Computed values

When GeSnTe2 [P4/mmm, no. 123] is calculated with PET-OMat-S (machine-learned potential), the cell volume V is 120.2 Å³, the number of formula units Z is 1 and the volume per atom is 30.05 Å³.
When RbK2TlCl4 [P2/m] is calculated with HSE06, the cell volume V (Z = 1) is 270.3 Å³ and the volume per atom is 33.78 Å³.
We ran MACE-MPA-0+D3(BJ) (machine-learned potential) on CdMnSe2 [R3m, no. 160] and found that its cell volume V (hexagonal axes) is 323.2 Å³ and its number of formula units Z is 3.
We ran r2SCAN on zinc blende BeSe [F-43m, no. 216] and found that its cell volume V is 137.9 Å³, its number of atoms in the cell is 8 and its volume per atom is 17.24 Å³.
When CoGa2 [Cmcm, no. 63] is calculated with r2SCAN, the cell volume V is 486.7 Å³ and the number of formula units Z is 12.
We ran r2SCAN+rVV10 on Na2GeS3 [Cmc21, no. 36] and found that its cell volume V is 588.2 Å³ and its number of formula units Z is 4.
When V5Te8 [C2/m] is calculated with r2SCAN+rVV10, the cell volume V (26 atoms) is 645.1 Å³.
We ran BEEF-vdW on BeBr2 [Ibam, no. 72] and found that its cell volume V (12 atoms) is 363.6 Å³.